Calculated properties

We ran r²SCAN+U on nickel manganese oxide (NiMn4O8) [C2/m] and found that its E_hull is 118 meV/atom, its total density of states (TDOS) at EF is 0.31 per eV per atom, its unrenormalized Sommerfeld coefficient γ0 is 9.6 mJ/(mol K²) and its ρ is 4.76 g cm⁻³. We ran r²SCAN+rVV10 on a-Si84H8N8 (2.337 g/cm3) (remark: a learned potential made the glass) and found that its S_vib at T = 300 K is 2.20 k_B per atom and its ZPVE is 76.1 meV/atom.